At the r2SCAN+D3(BJ) level, boron monoselenide (space group #42) shows a volume of the unit cell (16 atoms) of 262.5 Å³.
At the r2SCAN+rVV10 level, C13H18N2OS (space group #9) shows a unit cell volume of 1221 Å³ and a number of formula units Z of 4.
At the r2SCAN+rVV10 level, YAg2Sn3Se6 (space group C2/m) shows a unit-cell volume of 590.4 Å³, a number of formula units Z of 2 and a volume per atom of 24.60 Å³.
According to PET-OMat-S (machine-learned potential), GeZn2O4 (space group I-42m) has a conventional cell volume of 191.7 Å³ and a number of atoms in the cell of 14.
At the r2SCAN+D4 level, rhombohedral germanium(II) telluride shows a cell volume V (hexagonal axes) of 167.9 Å³ and a number of atoms in the cell of 6.
According to r2SCAN+U, SrFeCmHfO6 (space group #216) has a unit-cell volume of 514.0 Å³ and a number of atoms in the cell of 40.
At the GGA-PBEsol level, WCrO6 (space group #123) shows a conventional cell volume (Z = 1) of 102.4 Å³.
According to GGA-PBE, CsKPdF6 (space group #216) has a unit cell volume of 722.3 Å³ and a number of formula units Z of 4.
According to r2SCAN+rVV10, Zn3TeO4F4 (space group P2/m) has a unit-cell volume of 135.1 Å³, a number of atoms in the cell of 12 and a volume per atom of 11.26 Å³.
According to DFT-LDA, GeSc2SeTe3 (space group #160) has a unit-cell volume (hexagonal axes) of 544.8 Å³ and a number of formula units Z of 3.
At the MACE-MPA-0 (machine-learned potential) level, L12 MnZn3 (remark: not the ground state) shows a unit cell volume of 56.51 Å³ and a number of atoms in the cell of 4.
At the GGA-PBE level, rock-salt GeC (space group Fm-3m) shows a unit-cell volume (Z = 4) of 84.52 Å³.
According to GGA-PBE, VMnP (space group #129) has a unit cell volume of 72.67 Å³ and a number of formula units Z of 2.
At the MACE-MPA-0 (machine-learned potential) level, Pt12AlSi3 (space group #123) shows a unit cell volume (Z = 1) of 238.0 Å³ and a volume per atom of 14.87 Å³.
According to GGA-PBEsol, Fe4O5 (space group #87) has a cell volume V (18 atoms) of 198.9 Å³.
At the r²SCAN level, La2CuZn7 (space group #115) shows a cell volume V (Z = 1) of 190.4 Å³.
According to GGA-PBEsol, alpha-trimagnesium dibismuthide has a conventional cell volume (Z = 1) of 137.6 Å³ and a volume per atom of 27.52 Å³.
According to HSEsol, KCaAs (space group P63/mmc) has a unit-cell volume of 158.2 Å³ and a number of formula units Z of 2.
According to PET-OMat-S (machine-learned potential), Co2Ag3Ru (space group #10) has a volume of the unit cell of 90.53 Å³ and a number of formula units Z of 1.
At the PET-OMat-S+D3(BJ) (machine-learned potential) level, InGa6As7 (space group #160) shows a unit cell volume (hexagonal axes) of 997.1 Å³ and a number of formula units Z of 3.
At the GGA-PBE level, W2Mo (space group #139) shows a volume of the unit cell (6 atoms) of 96.61 Å³ and a volume per atom of 16.10 Å³.
According to PET-MAD-S 1.6 (machine-learned potential), ScHf2N3 (space group #71) has a unit cell volume of 138.3 Å³, a number of formula units Z of 2 and a volume per atom of 11.52 Å³.
At the r²SCAN level, RbLi5Se3 (space group #164) shows a volume of the conventional unit cell (18 atoms) of 398.3 Å³.
According to r²SCAN, Ta2Fe3Al (space group #123) has a cell volume V of 80.18 Å³ and a number of formula units Z of 1.
At the rVV10 level, C8H6ClN (space group #2) shows a unit-cell volume of 350.7 Å³ and a number of atoms in the cell of 32.
According to GGA-PBEsol, elemental tantalum (space group #229) has a conventional cell volume (2 atoms) of 35.26 Å³.
According to HSE, LaNiAl3 (space group #119) has a volume of the unit cell (Z = 2) of 194.4 Å³.
At the r2SCAN+SOC level, Sn2PbSSeTe (space group I4mm) shows a volume of the unit cell (12 atoms) of 350.4 Å³ and a volume per atom of 29.20 Å³.
According to PET-OMat-S (machine-learned potential), LiHgBiF6 (space group #143) has a volume of the conventional unit cell of 116.6 Å³ and a number of atoms in the cell of 9.
At the r²SCAN level, SiW (space group #129) shows a unit-cell volume of 55.96 Å³ and a number of formula units Z of 2.
At the PET-OMat-S (machine-learned potential) level, Hf2Zr2VN5 (space group #166) shows a unit-cell volume (hexagonal axes) of 340.7 Å³, a number of formula units Z of 3 and a volume per atom of 11.36 Å³.
According to rev-vdW-DF2, POIBr2 (space group P-1) has a conventional cell volume (10 atoms) of 313.8 Å³ and a volume per atom of 31.38 Å³.